First-principles data

ZrSb in Cmcm, #63 by r²SCAN -> volume of the conventional unit cell 571.2 Å³, number of formula units Z 12, volume per atom 23.80 Å³
TaGa in P21/m by r²SCAN -> volume of the unit cell (4 atoms) 64.69 Å³
Y₂Rh₄PtB₄ in Fmmm, #69 by r²SCAN -> unit-cell volume 601.5 Å³, number of formula units Z 4
TaCr2CN2 in P3m1 by GGA-PBEsol -> unit cell volume (Z = 1) 53.81 Å³
HfTa₂C₃ in P6₃mc, #186 by r²SCAN -> volume of the unit cell 138.0 Å³, number of atoms in the cell 12
ErVC₂ in R3̄m, #166 by SevenNet-0 (machine-learned potential) -> unit cell volume (hexagonal axes) 141.4 Å³, number of formula units Z 3
LiPbAs in P4/nmm, #129 by PET-OMAD-S+D3(BJ) (machine-learned potential) -> unit cell volume (6 atoms) 121.7 Å³, volume per atom 20.29 Å³
BaCaGe in Pnma, #62 by r²SCAN -> unit cell volume 400.0 Å³, number of atoms in the cell 12
high-pressure orthorhombic iron tetraphosphide by GGA-PBEsol -> unit cell volume (Z = 4) 274.6 Å³
PtAsS in Pmn2₁, #31 by r2SCAN+rVV10 -> cell volume V (6 atoms) 109.9 Å³
In₂Al₂S₅O in C2, #5 by GGA-PBEsol -> unit-cell volume 355.0 Å³, number of atoms in the cell 20
ScAlN2 in Cmmm by r²SCAN -> volume of the unit cell 205.4 Å³, number of formula units Z 4, volume per atom 12.84 Å³
KLaC2O6 in Pmn21 by GGA-PBEsol -> unit-cell volume (Z = 2) 270.7 Å³, volume per atom 13.53 Å³
Sr₂BiTaO₆ in P4/mmm, #123 by GGA-PBE -> conventional cell volume 156.6 Å³, number of formula units Z 1, volume per atom 15.66 Å³
In₇AlN₄P₄ in P3m1, #156 by PET-OMat-S (machine-learned potential) -> cell volume 323.2 Å³, number of atoms in the cell 16, volume per atom 20.20 Å³
HfZr₂N₃ in C2/m, #12 by r²SCAN -> volume of the conventional unit cell (12 atoms) 142.9 Å³
AgFeSnO₄ in Pmc2₁, #26 by PBE+U -> unit-cell volume (28 atoms) 339.4 Å³
CdSn2ZnO4 in P4mm by PBE+D3(BJ) -> unit cell volume 122.4 Å³, number of formula units Z 1, volume per atom 15.30 Å³
La₃AlC in Pm3̄m, #221 by HSE -> volume of the conventional unit cell (5 atoms) 142.6 Å³
K2Pu2Cl7 in Cmmm by r2SCAN+rVV10 -> unit cell volume 663.5 Å³, number of atoms in the cell 22
In₂Al₃As₄Sb in Cm, #8 by GGA-PBEsol -> unit cell volume 519.0 Å³, number of atoms in the cell 20
Y6ScAlN8 in C2/m by PET-MAD-S 1.6+D3(BJ) (machine-learned potential) -> unit cell volume 427.7 Å³, number of formula units Z 2
rhombohedral germanium(II) selenide in R3m, #160 by GGA-PBE -> conventional cell volume (hexagonal axes, 6 atoms) 142.0 Å³, volume per atom 23.67 Å³
HfMn₂Cu in P4/mmm, #123 by WC -> unit cell volume 56.07 Å³, number of atoms in the cell 4, volume per atom 14.02 Å³
potassium isocyanate in R3m, #160 by r²SCAN -> cell volume (hexagonal axes, 12 atoms) 237.5 Å³
Cu2MgV2O8 in P21/c by r²SCAN -> cell volume V 614.6 Å³, number of atoms in the cell 52
Y₄Ag₄SeS₃Te₄ in Pm, #6 by r²SCAN -> cell volume V 418.8 Å³, number of formula units Z 1, volume per atom 26.17 Å³
Na2InSn in P63/mmc by PBE+D3(BJ) -> unit cell volume (8 atoms) 227.9 Å³, volume per atom 28.49 Å³
Zr3VTe8 in R-3m by r2SCAN+D3(BJ) -> conventional cell volume (hexagonal axes, 36 atoms) 1101 Å³
InSb in Immm by r²SCAN -> unit cell volume 109.8 Å³, number of formula units Z 2
Rh5Sn3 in Cmmm by PET-OMat-S (machine-learned potential) -> cell volume V (16 atoms) 262.9 Å³, volume per atom 16.43 Å³
oxovanadium(V) phosphate in P4/nmm, #129 by r2SCAN+rVV10 -> cell volume 159.0 Å³, number of formula units Z 2